DFT results

With r2SCAN, we obtain for Li3N4Sr2Ta in Pnnm a Fröhlich α (electrons) of 2.23, an electron polaron stabilization energy of 107 meV, a polaron mass for electrons of 1.2 m_0 and a mean polar LO phonon energy of 46 meV.
With r2SCAN, we obtain for cubic Mg3P2 a Fröhlich α (electrons) of 0.633, an electron polaron stabilization energy of 31 meV, a polaron mass for electrons of 0.37 m_0, a hole–LO-phonon Fröhlich coupling αh of 1.29, a hole polaron binding energy of 64 meV and an effective mass of the hole polaron of 2.0 m_0.
Calculations on NiAs-type MgSe with r2SCAN yield a Fröhlich α (electrons) of 1.18, an electron polaron stabilization energy of 48 meV, a polaron mass for electrons of 0.46 m_0, a hole–LO-phonon Fröhlich coupling αh of 2.27, a hole polaron binding energy of 93 meV and an effective mass of the hole polaron of 3.2 m_0.
With r2SCAN, we obtain for ClFYb in P4/nmm a Fröhlich α (electrons) of 2.59, an electron polaron stabilization energy of 84 meV, a polaron mass for electrons of 1.0 m_0 and a mean polar LO phonon energy of 31 meV.
With r2SCAN, we obtain for B4BaS7 in Pmn21 a Fröhlich α (electrons) of 1.44, an electron polaron stabilization energy of 42 meV, a polaron mass for electrons of 1.0 m_0, a hole–LO-phonon Fröhlich coupling αh of 1.43, a hole polaron binding energy of 42 meV and an effective mass of the hole polaron of 0.95 m_0.
With r2SCAN, we obtain for LaIn3S6 in P21/m a Fröhlich α (electrons) of 0.828, an electron polaron stabilization energy of 27 meV, a polaron mass for electrons of 0.25 m_0, a hole–LO-phonon Fröhlich coupling αh of 2.12, a hole polaron binding energy of 71 meV and an effective mass of the hole polaron of 2.1 m_0.
Calculations on Ag2AsCuO4 in P1 with r2SCAN yield a Fröhlich α (electrons) of 1.87, an electron polaron stabilization energy of 59 meV, a hole–LO-phonon Fröhlich coupling αh of 2.96, a hole polaron binding energy of 97 meV, an effective mass of the hole polaron of 6.0 m_0 and a mean polar LO phonon energy of 32 meV.
With r²SCAN+rVV10 and r²SCAN, we obtain for Cd2P3SbSn2 in C2 a Fröhlich α (electrons) of 0.064, an electron polaron stabilization energy of 2.2 meV, a polaron mass for electrons of 0.051 m_0, a hole–LO-phonon Fröhlich coupling αh of 0.146, a hole polaron binding energy of 5.0 meV and a mean polar LO phonon energy of 34 meV.
With r2SCAN, we obtain for Hf3O3N2 in Cmcm a Fröhlich α (electrons) of 2.50, an electron polaron stabilization energy of 210 meV, a polaron mass for electrons of 2.4 m_0, a hole–LO-phonon Fröhlich coupling αh of 2.01 and a hole polaron binding energy of 172 meV.
With r2SCAN, we obtain for Ba3C3IrN3 in P63/m a Fröhlich α (electrons) of 1.92, an electron polaron stabilization energy of 58 meV, a polaron mass for electrons of 0.92 m_0, a hole–LO-phonon Fröhlich coupling αh of 3.08, a hole polaron binding energy of 97 meV and an effective mass of the hole polaron of 3.6 m_0.
With r2SCAN, we obtain for MgTiTeO6 in P-31c a Fröhlich α (electrons) of 2.80, an electron polaron stabilization energy of 216 meV, a polaron mass for electrons of 2.1 m_0 and a mean polar LO phonon energy of 76 meV.
With r2SCAN, we obtain for ZnAl2Se4 in Fd-3m a Fröhlich α (electrons) of 0.641, an electron polaron stabilization energy of 27 meV, a polaron mass for electrons of 0.48 m_0, a hole–LO-phonon Fröhlich coupling αh of 0.866, a hole polaron binding energy of 36 meV and an effective mass of the hole polaron of 0.64 m_0.